We ran r2SCAN+rVV10 on Cl$_8$H$_2$OsRb (No. 2) and found that its mean net atomic charge of Rb from Bader analysis is 0.89 e, its mean net atomic charge of Os from Bader analysis is 1.72 e, its mean net atomic charge of H from Bader analysis is 0.36 e and its mean net atomic charge of Cl from Bader analysis is -0.42 e.

When CeScSi$_3$ (No. 63) is calculated with r2SCAN meta-GGA, the mean net atomic charge of Ce from Bader analysis is 1.34 e, the mean net atomic charge of Sc from Bader analysis is 1.48 e and the mean net atomic charge of Si from Bader analysis is -0.94 e.

We ran r2SCAN+rVV10 on K$_2$NpS$_3$ (No. 12) and found that its mean net atomic charge of K from Bader analysis is 0.80 e, its mean net atomic charge of Np from Bader analysis is 2.06 e and its mean net atomic charge of S from Bader analysis is -1.22 e.

We ran r2SCAN meta-GGA on CeHRuSi (No. 129) and found that its mean net atomic charge of Ce from Bader analysis is 1.66 e, its mean net atomic charge of Ru from Bader analysis is -1.04 e, its mean net atomic charge of Si from Bader analysis is 0.07 e and its mean net atomic charge of H from Bader analysis is -0.69 e.

When MgTiO3 (P-1) is calculated with r2SCAN meta-GGA, the mean net atomic charge of Mg from Bader analysis is 1.76 e, the mean net atomic charge of Ti from Bader analysis is 2.27 e and the mean net atomic charge of O from Bader analysis is -1.34 e.

When Ga$_7$Pt$_4$Y$_3$ (No. 12) is calculated with r2SCAN meta-GGA, the mean net atomic charge of Y from Bader analysis is 1.77 e, the mean net atomic charge of Pt from Bader analysis is -1.62 e and the mean net atomic charge of Ga from Bader analysis is 0.16 e.

We ran r2SCAN meta-GGA on PtSn$_5$ (No. 140) and found that its mean net atomic charge of Pt from Bader analysis is -1.25 e and its mean net atomic charge of Sn from Bader analysis is 0.25 e.

When Rh$_3$SbTe (No. 26) is calculated with r2SCAN meta-GGA, the mean net atomic charge of Rh from Bader analysis is -0.31 e, the mean net atomic charge of Sb from Bader analysis is 0.64 e and the mean net atomic charge of Te from Bader analysis is 0.29 e.

We ran r2SCAN meta-GGA on CaIn$_2$Rh$_2$ (No. 127) and found that its mean net atomic charge of Ca from Bader analysis is 1.31 e, its mean net atomic charge of Rh from Bader analysis is -0.94 e and its mean net atomic charge of In from Bader analysis is 0.28 e.

When BaSn2Bi2 (R-3m) is calculated with r2SCAN+rVV10, the mean net atomic charge of Ba from Bader analysis is 1.23 e, the mean net atomic charge of Sn from Bader analysis is 0.25 e and the mean net atomic charge of Bi from Bader analysis is -0.86 e.

We ran r2SCAN+rVV10 on S$_2$Zr (No. 87) and found that its mean net atomic charge of Zr from Bader analysis is 2.21 e and its mean net atomic charge of S from Bader analysis is -1.10 e.

We ran r2SCAN meta-GGA on CoLa$_4$Te (No. 15) and found that its mean net atomic charge of La from Bader analysis is 0.78 e, its mean net atomic charge of Co from Bader analysis is -1.59 e and its mean net atomic charge of Te from Bader analysis is -1.51 e.

We ran r2SCAN meta-GGA on FeRh4Ge2 (R-3m) and found that its mean net atomic charge of Fe from Bader analysis is 0.78 e, its mean net atomic charge of Rh from Bader analysis is -0.41 e and its mean net atomic charge of Ge from Bader analysis is 0.44 e.

When ordered Zr$_{0.5}$Ti$_{1.5}$Cu (No. 99) is calculated with r2SCAN meta-GGA, the mean net atomic charge of Zr from Bader analysis is 0.38 e and the mean net atomic charge of Cu from Bader analysis is -1.23 e.

When Li2TmScSe4 (P2/m) is calculated with r2SCAN meta-GGA, the mean net atomic charge of Li from Bader analysis is 0.91 e, the mean net atomic charge of Tm from Bader analysis is 1.90 e, the mean net atomic charge of Sc from Bader analysis is 1.82 e and the mean net atomic charge of Se from Bader analysis is -1.38 e.

We ran r2SCAN meta-GGA on La12SnSi5 (Immm) and found that its mean net atomic charge of La from Bader analysis is 0.87 e, its mean net atomic charge of Sn from Bader analysis is -2.06 e and its mean net atomic charge of Si from Bader analysis is -1.67 e.

When K2Li2UTe4 (C2/m) is calculated with r2SCAN+rVV10, the mean net atomic charge of K from Bader analysis is 0.81 e, the mean net atomic charge of Li from Bader analysis is 0.87 e, the mean net atomic charge of U from Bader analysis is 1.80 e and the mean net atomic charge of Te from Bader analysis is -1.29 e.

We ran r2SCAN+rVV10 on BaSnAs2 (I-42d) and found that its mean net atomic charge of Ba from Bader analysis is 1.38 e, its mean net atomic charge of Sn from Bader analysis is 0.76 e and its mean net atomic charge of As from Bader analysis is -1.07 e.

We ran r2SCAN meta-GGA on Co$_3$MgZr$_2$ (No. 123) and found that its mean net atomic charge of Mg from Bader analysis is 1.54 e, its mean net atomic charge of Zr from Bader analysis is 1.32 e and its mean net atomic charge of Co from Bader analysis is -1.39 e.

We ran r2SCAN+rVV10 on C$_6$H$_{14}$N$_2$O$_2$Si (No. 2) and found that its mean net atomic charge of N from Bader analysis is -0.74 e, its mean net atomic charge of H from Bader analysis is -0.05 e, its mean net atomic charge of Si from Bader analysis is 3.05 e, its mean net atomic charge of C from Bader analysis is 0.21 e and its mean net atomic charge of O from Bader analysis is -1.05 e.

When Ir$_6$La$_4$O$_{19}$ (No. 197) is calculated with r2SCAN meta-GGA, the mean net atomic charge of La from Bader analysis is 2.24 e, the mean net atomic charge of Ir from Bader analysis is 1.86 e and the mean net atomic charge of O from Bader analysis is -1.06 e.

When Mg4ZrN4 (P-1) is calculated with r2SCAN meta-GGA, the mean net atomic charge of Mg from Bader analysis is 1.69 e, the mean net atomic charge of Zr from Bader analysis is 2.17 e and the mean net atomic charge of N from Bader analysis is -2.23 e.

When Ir$_2$La$_3$ (No. 167) is calculated with r2SCAN meta-GGA, the mean net atomic charge of La from Bader analysis is 1.27 e and the mean net atomic charge of Ir from Bader analysis is -1.91 e.

When Mg4Ni5Sb4 (R3m) is calculated with r2SCAN meta-GGA, the mean net atomic charge of Mg from Bader analysis is 1.60 e, the mean net atomic charge of Ni from Bader analysis is -0.77 e and the mean net atomic charge of Sb from Bader analysis is -0.65 e.